Calculated properties

We ran r2SCAN on CrMnAs [F-43m, No. 216] and found that its ΔE_hull is 143 meV/atom, its cohesive energy is 3.38 eV per atom, its D(EF) is 0.42 per eV per atom, its bare Sommerfeld coefficient is 2.94 mJ/(mol K²) and its density is 6.13 g/cc.